Calculated properties

Task: estimate the r2SCAN with HSE06 band edges result for Si on B's site in Sr2CaBN3 in P4/mmm (in the growth that favours it most) (remark: further charges may be stable).
Answer: formation energy at the VBM for charge state 0 3.03 eV, formation energy at the VBM for charge state -1 3.51 eV, formation energy at the VBM for charge state -2 5.13 eV and formation energy at the VBM for charge state -3 7.12 eV